First-principles data

ZrO2 (P4/n) by r²SCAN => net magnetic moment 0.00 μB/formula unit
AuAgBa₂ (Amm2, No. 38) by r²SCAN => magnetic moment 0.00 μB per formula unit
InLu₂₃Sr₁₂O₄₈ (Cm, No. 8) by r²SCAN => total magnetic moment 0.00 μB/formula unit
TlYTeSe (R-3m) by r2SCAN+rVV10 => total spin moment 0.00 μB per formula unit